First-principles data

Compound & Symmetry & Functional & Result \\
\hline
CuHg2GaS4 & No. 82 & DFT-r2SCAN & average phonon frequency of the Cu atoms 115 cm-1; average phonon frequency of the Hg atoms 56 cm-1; average phonon frequency of the Ga atoms 177 cm-1; average phonon frequency of the S atoms 257 cm-1 \\
gadolinium molybdate (Gd2Mo3O12) & No. 15 & DFT-r2SCAN & average phonon frequency of the Gd atoms 127 cm-1; average phonon frequency of the Mo atoms 284 cm-1; average phonon frequency of the O atoms 443 cm-1 \\